Calculated properties

With r²SCAN, we obtain for ScGaSiO5 [P-1] a calculated electronic band gap of 4.45 eV.
With r²SCAN+SOC, we obtain for Rh8Ca3B6 [Fmmm] (remark: The undoped crystal's own electrons and holes change the coefficient by 10 μV/K or more up to 10²¹ per cm³ at 300 K, up to 10²¹ at 600 K and up to 10²¹ at 900 K, and the second set's often at heavier doping and lower temperature too. Those values, of which some even have their sign reversed, hang on the overlap, and on giving electrons and holes the same relaxation time. r2SCAN can close a real gap) an undoped conductivity σ along lattice vector c divided by scattering time τ at room temperature of 210 ×10¹⁸ per Ω m s, an undoped conductivity σ along lattice vector c divided by scattering time τ at 600 K of 210 ×10¹⁸ per Ω m s and an undoped conductivity σ along lattice vector c divided by scattering time τ at 900 K of 200 ×10¹⁸ per Ω m s.
With r²SCAN, we obtain for Al2InP3 [Cc] a powder SHG coefficient of 23.8 pm/V, a max. d_SHG (all polarizations parallel) of 32.8 pm/V and a Miller's delta of 0.069 pm/V.
With r²SCAN shifted to the HSE06 gap, we obtain for Ac2H4Se [R-3m] a refractive index n (λ → ∞) of 2.35, an ion-clamped dielectric constant of 5.52, an index of refraction n for 589 nm light of 2.46, a birefringence in the long-wavelength limit of 0.022, a birefringence Δn at 589 nm of 0.023 and a V_d of 16.